* InAg₃La₃ in C2/m: r2SCAN volume per atom 28.1 Å³/atom
* AlVRh₂ in P4/mmm: r2SCAN Rh 4d orbital occupancy per atom 8.4, Rh 4d-band center vs. E_F (occupied states) -3.25 eV, V 3d orbital occupancy per atom 3.7, V 3d-band center vs. E_F (occupied states) -2.13 eV, Al 3p orbital occupancy per atom 2.2, Al 3p-band center vs. E_F (occupied states) -4.34 eV
* niobium(IV) sulfide in R3m: r2SCAN density of states within about 0.2 eV of the Fermi energy 0.646 states/eV per atom
* SrCaNiGa in R3m: r2SCAN+rVV10 VLT (10 nm film) 49 %, hyperbolic bandwidth 0.00 eV, mean imaginary part of the interband dielectric function from 800 to 2500 nm 21